1. Al₂YSc₃N₆ (space group P-3m1): r2SCAN meta-GGA conventional cell volume (12 atoms) 130.3 Å³, volume per atom 10.86 Å³
2. ZnMg₂LaP₃ (space group P6₃/mmc): r2SCAN meta-GGA conventional cell volume (Z = 2) 318.4 Å³, volume per atom 22.74 Å³
3. Sc₄BBrCl₄ (space group C2/m): PET-OMAD-S (machine-learned potential) conventional cell volume 411.8 Å³, number of formula units Z 2
4. CoFeB (space group Fmmm): DFT (PBE) conventional cell volume (Z = 8) 212.5 Å³
5. Bi₂Ca₂KCs (space group P4mm): PET-OMat-S (machine-learned potential) conventional cell volume 265.9 Å³, number of formula units Z 1
6. Ge₃Si₃N₈ (space group P-6): SevenNet-0 (machine-learned potential) conventional cell volume 162.2 Å³, number of formula units Z 1
7. SrZnMnSe3 (space group Cmcm): r2SCAN meta-GGA conventional cell volume 569.8 Å³, number of atoms in the cell 24
8. MgCdZnTe3 (space group P3m1): DFT-LDA conventional cell volume (6 atoms) 182.7 Å³